In6 Mg1 Zr5 in P-1 | HSE | density of states within about 0.4 eV of the Fermi level 0.446 states/eV per atom
O12 Sc2 Se4 Zn1 in Pc | r²SCAN | elastic constant (C11) 81.1 GPa | elastic constant (C12) 26.7 GPa | elastic constant (C13) 30.8 GPa | elastic constant (C22) 63.0 GPa | elastic constant (C23) 26.1 GPa | elastic constant (C33) 56.9 GPa
Cu2 Hg1 O3 in Pmmn | HSE | calculated band gap 1.21 eV
Al3 Co1 Sc3 Sn2 in P-62m | r²SCAN | states at the Fermi level per eV per atom of its element (Sc 3d) 0.53 | states at the Fermi level per eV per atom of its element (Co 3d) 0.47 | states at the Fermi level per eV per atom of its element (Al 3p) 0.13 | states at the Fermi level per eV per atom of its element (Sn 5s) 0.009 | states at the Fermi level per eV per atom of its element (Sn 5p) 0.097
As5 Ba8 H1 in C2 | r²SCAN | formation energy -1.26 eV per atom
fresnoite-type Ba2VSi2O8 | r²SCAN | density 4.48 g/cm³ | energy above competing phases -7 meV/atom | cohesive energy 6.28 eV/atom
Mg1 N2 Ti1 in Pnma | r²SCAN | electrons per atom (filled shells, Ti 3d) 2.2 | band centre from the valence band top (filled shells, Ti 3d) -3.41 eV | electrons per atom (filled shells, N 2p) 4.5 | band centre from the valence band top (filled shells, N 2p) -3.02 eV
triclinic Mg2B2O5 (1 0 -2) | r²SCAN | surface energy 0.60 J/m²
TiPdAuGa in F-43m | r²SCAN | states at the Fermi level 0.52 per eV per atom
Ni3 Te4 Ti1 in P-43m | r²SCAN | volume 23.4 Å³ per atom
MgPd5 in C2/m | r²SCAN | absorption of a small sphere in water (400 to 700 nm) 19 μm²/μm³ | absorption of a small sphere in water (700 to 1350 nm) 4.3 μm²/μm³
Cu5 Pt2 Rh1 in I4/mmm | r²SCAN | states at the Fermi level 0.81 per eV per atom